First-principles data

rhombohedral LaAlO3 (#167)
functional: r2SCAN
mass per unit volume: 6.51 g/cm3
energy relative to the most stable decomposition products: -69 meV atom⁻¹
cohesive energy per atom: 6.83 eV atom⁻¹
lab value: density = 6.51 g/cm³ (rhombohedral perovskite)

FrAgThS3 (#63)
functional: r²SCAN+rVV10
m_e*: 1.30 m_e